Calculated properties

MACE-MPA-0 (machine-learned potential) gives Co6Ru (space group C2/m, #12) a unit-cell volume of 160.0 Å³ and a number of formula units Z of 2.
r2SCAN+rVV10 predicts that HfVW2 (space group Cmmm, #65) has a cell volume V (Z = 2) of 129.1 Å³.